Calculated properties

triclinic C$_8$H$_9$NO$_4$S in P$\bar{1}$, No. 2 was studied in r²SCAN + spin-orbit coupling, where its spin-splitting energy ΔE (VB) equals 0.00 meV, its spin-splitting parameter α of the valence band equals 0.00 eV Å, its conduction-band spin splitting Δ$_c$ equals 0.00 meV and its spin-splitting parameter α of the conduction band equals 0.00 eV Å. Ba8SrAu4 in C2/m was studied in r2SCAN, where its magnetic moment equals 0.04 μB per atom.